DFT results

[r²SCAN] As1 Nb3 Te3 (space group P6_3/m): unit cell volume = 341.6 Å³, number of formula units Z = 2